{"formula": "orthorhombic BaMn2O12Sr3Ti2", "sg": "Pmmm", "case": "neutral oxygen vacancy (V_O), O-rich limit", "xc": "r2SCAN", "formation energy [eV]": 2.22}
{"formula": "tetragonal GeMoO4", "sg": "I4_1md", "case": "neutral molybdenum vacancy (V_Mo), 24-atom supercell, referenced to the pure elements", "xc": "PBEsol", "formation energy [eV]": 3.85}
{"formula": "tetragonal intermetallic ScV2Ga4", "sg": "I4/mmm", "case": "neutral scandium on the vanadium site (Sc_V), 28-atom supercell, referenced to the pure elements", "xc": "r2SCAN", "remark": "doubtful: the cells may be in different spin or electronic states, so their differences needn't come from the stated change", "formation energy [eV]": -0.45}
{"formula": "triclinic Pb7S5Se2", "sg": "P-1", "case": "neutral selenium vacancy (V_Se), 28-atom supercell, referenced to the pure elements", "xc": "PBEsol", "remark": "doubtful", "formation energy [eV]": 1.95}
{"formula": "orthorhombic niobium tungsten molybdenum silicide (Nb2WMoSi8)", "sg": "Cmm2", "case": "neutral tungsten on the silicon site (W_Si) (next to 1 Mo, 4 Nb and 5 Si), 36-atom supercell, referenced to the pure elements", "xc": "MACE-MPA-0 (machine-learned potential)", "formation energy [eV]": 2.95}
{"formula": "rhombohedral Ca3O5Si", "sg": "R3m", "case": "neutral silicon vacancy (V_Si), Wyckoff 3a, (x, y, z) = (0, 0, 0.44), Si-rich chemical potentials", "xc": "r2SCAN", "remark": "Another defect let the crystal relax to a form that is 6 meV per atom lower, so the crystal is unstable at 0 K, and these numbers are for the undistorted form", "formation energy [eV]": 13.01}
{"formula": "hexagonal titanium copper silicide (Ti3Cu4Si2)", "sg": "P-62m", "case": "neutral titanium vacancy (V_Ti), 27-atom supercell, referenced to the pure elements", "xc": "PBEsol", "formation energy [eV]": 3.18}
{"formula": "triclinic Bi5SbSe2Te7", "sg": "P1", "case": "neutral bismuth vacancy (V_Bi) (site 2 of 5), 30-atom supercell, referenced to the pure elements", "xc": "r2SCAN+D3(BJ)", "formation energy [eV]": 2.42}
{"formula": "tetragonal intermetallic Pt2CuIn", "sg": "I4/mmm", "case": "neutral copper on the platinum site (Cu_Pt), 32-atom supercell, referenced to the pure elements", "xc": "PBEsol", "formation energy [eV]": 0.64}
{"formula": "Ni3Sn-type La3Al", "sg": "P63/mmc", "case": "neutral La vacancy, La-rich", "xc": "r2SCAN", "formation energy [eV]": 0.74}
{"formula": "In4AsP3", "sg": "P-43m", "case": "neutral As vacancy, As-rich", "xc": "r2SCAN+rVV10", "formation energy [eV]": 3.09}
{"formula": "CaCuAs", "sg": "P-6m2", "case": "neutral Ca vacancy, 24-atom cell, from the pure elements", "xc": "LDA", "remark": "doubtful: it includes the strain energy of another functional's geometry", "formation energy [eV]": 3.72}